First-principles data

orthorhombic Ca2NiSn2 (space group Pmmn, no. 59)
functional: r²SCAN
ρ × λ (worst axis): 98.1 ×10⁻¹⁶ Ω m²